DFT results

crystal	symmetry	system	functional	result
SrCaZnSbP	Cmc21	holes	HSE06+SOC	Seebeck coefficient at 300 K (doping 1e+18 per cm³) 340 μV/K; Seebeck coefficient at 300 K (doping 1e+19 per cm³) 156 μV/K; Seebeck coefficient at 300 K (doping 1e+20 per cm³) 47 μV/K
C13H11N3O2Os	No. 2	-	HSE06	theoretical band gap 3.04 eV
Ni2LaGeAs	No. 129	-	r²SCAN	interband ε2 (3 eV) 10; interband ε2 (5 eV) 8.3
OsO2 deposited on β-Ga2O3(001)	-	-	r²SCAN	interface energy 1.44 J/m²
NiTa2F12	P-1	-	r2SCAN+U+rVV10	elastic constant (C24) 1.2 GPa; elastic constant (C25) -0.8 GPa; elastic constant (C26) 0.7 GPa; elastic constant (C34) -1.5 GPa; elastic constant (C35) -3.6 GPa; elastic constant (C36) 1.4 GPa
CaZn2As2	P-3m1	Zn vacancy	HSE06	transition level above valence band (0/-1) 0.01 eV; transition level below conduction band (0/-1) 1.27 eV; transition level above valence band (-1/-2) 0.06 eV; transition level below conduction band (-1/-2) 1.22 eV
SrSiS3	C2/m	-	HSE06	theoretical least direct gap 4.00 eV; theoretical band gap with spin-orbit coupling 3.63 eV
Mg2SiO4(101) on a ZnO(10-10) substrate	-	-	r2SCAN+rVV10	work of separation 1.72 J/m²; shortest distance across 1.89 Å; interface dipole -1.61 eV